Computed values

| compound | symmetry | method | hafnium 5d occupation number per atom | occupied Hf 5d band center relative to the Fermi level [eV] | zirconium 4d occupation number per atom | occupied Zr 4d band center relative to the Fermi level [eV] | indium 5s occupation number per atom | occupied In 5s band center relative to the Fermi level [eV] |
|---|---|---|---|---|---|---|---|---|
| orthorhombic Hf4Zr4In3 | Immm | r²SCAN | 3.0 | -1.51 | 3.1 | -1.44 | 1.1 | -6.10 |